* Ba9As2Se6 [Pnnm]: r2SCAN volume of the conventional unit cell (68 atoms) 2591 Å³
* hexagonal AuBi [P63/mmc, No. 194]: PBEsol unit cell volume (Z = 2) 100.0 Å³
* HfZr2 [P6/mmm]: r2SCAN conventional cell volume 67.92 Å³, number of atoms in the cell 3
* orthorhombic Ta4Mo2Zn3Ga [Amm2, No. 38]: SG4 unit-cell volume 310.8 Å³, number of atoms in the cell 20